With DFT-r2SCAN, we obtain for orthorhombic AlIn₃P₂N₂ (Ima2, #46) a unit-cell volume of 605.8 Å³ and a number of formula units Z of 4.
With non-SCC DFTB (tight binding), we obtain for 21R-SiC a conventional cell volume (hexagonal axes) of 442.7 Å³ and a number of formula units Z of 21.
Calculations on tetragonal FeMg₄STe₄ (I-4, #82) with DFT-r2SCAN yield a cell volume V (Z = 2) of 604.5 Å³.
With DFT-r2SCAN, we obtain for rhombohedral Bi₃LaK₃CsS₈ (R32, #155) a unit cell volume (hexagonal axes, Z = 3) of 1405 Å³.
Calculations on rhombohedral TiHfMg₂O₆ (R3, #146) with HISS yield a volume of the unit cell (hexagonal axes) of 318.4 Å³, a number of formula units Z of 3 and a volume per atom of 10.61 Å³.
With DFT-r2SCAN, we obtain for tetragonal AlHg₂AgTe₄ (I-42m, #121) a volume of the unit cell (16 atoms) of 528.6 Å³.
With DFT-PBEsol, we obtain for monoclinic Mo₂NbTi (Pm, #6) a unit cell volume (Z = 1) of 63.55 Å³ and a volume per atom of 15.89 Å³.
Calculations on rhombohedral Al₄ZnAs₄Se (R3m, #160) with DFT-r2SCAN yield a conventional cell volume (hexagonal axes, Z = 3) of 685.8 Å³.
Calculations on zinc-blende CdSe (F-43m) with DFT-r2SCAN yield a volume of the unit cell of 231.3 Å³ and a number of formula units Z of 4.
With DFT-HSE06, we obtain for rhombohedral RbNCO (R3m, #160) a unit-cell volume (hexagonal axes) of 282.5 Å³, a number of formula units Z of 3 and a volume per atom of 23.54 Å³.
With PET-MAD-S 1.6+D3(BJ) (machine-learned potential), we obtain for BaSnF4 (P4/nmm) a cell volume V of 201.5 Å³ and a number of atoms in the cell of 12.
Calculations on cubic ordered Hf₀.₇₅Zr₀.₂₅C (Pm-3m, #221) with PET-OMAD-S (machine-learned potential) yield a volume of the conventional unit cell (8 atoms) of 98.94 Å³.